crystal, symmetry, theory, elastic modulus c44 [GPa], elastic modulus c55 [GPa], elastic modulus c66 [GPa]
orthorhombic Ag₂CdGeS₄, Pna2₁, r2SCAN meta-GGA, 14.4, 13.0, 14.1